Calculated properties

| Formula | Symmetry | Theory | Coefficient of the T-linear term in the electronic heat capacity [mJ/(mol K²)] |
|---|---|---|---|
| tetragonal Al2 Ir1 Ru3 Ti2 | I$\bar{4}$m2 | PBEsol+DMFT | 9.696 |
| Y2Pt3RhAl2 | P3m1 | PBEsol+DMFT | 8.872 |
| tetragonal Cu1 Ni3 Pt4 | P4/mmm | PBEsol+DMFT | 52.384 |
| rhombohedral Nb4 Sn2 V1 | R$\bar{3}$m | PBEsol+DMFT | 31.150 |
| trigonal Ge1 Mo1 O2 | P3m1 | PBEsol+DMFT | 3.948 |
| NiCu2 | P-3m1 | PBEsol+DMFT | 7.401 |
| orthorhombic Ge1 Ni1 Si1 Ti1 | Pmn2$_1$ | PBEsol+DMFT | 2.712 |
| tetragonal C1 N2 Ti3 | I4/mmm | PBEsol+DMFT | 5.544 |
| orthorhombic Al1 Co3 Hf3 In2 Ir3 | Imm2 | PBEsol+DMFT | 69.95 |
| tetragonal Cu1 In1 Ni2 | P4/mmm | PBEsol+DMFT | 3.576 |
| hexagonal Ba1 Mo1 Se3 | P6$_3$/mmc | PBEsol+DMFT | 56.70 |
| triclinic Al11 Cr4 | P$\bar{1}$ | PBEsol+DMFT | 89.10 |